With r2SCAN+rVV10, we obtain for monoclinic ordered ZnTe0.5Se0.5 (space group Cm, monoclinic) a convex hull distance ΔE_hull of 18 meV per atom, a cohesive energy E_c of 2.81 eV atom⁻¹, a ρ_calc of 5.57 g/cm^3 and a formation energy with SOC of -0.658 eV atom⁻¹.
Calculations on tetragonal Li2SrSnS4 (space group I-42m, tetragonal) with r2SCAN yield a convex hull distance ΔE_hull of 0.0 meV per atom, a cohesive energy E_c of 3.93 eV atom⁻¹, a ρ_calc of 3.23 g/cm^3 and a formation energy with SOC of -1.425 eV atom⁻¹. Experimentally, Li2SrSnS4 (I-42m) has a density of 3.296 g/cm³ (tetragonal, calculated from X-ray cell).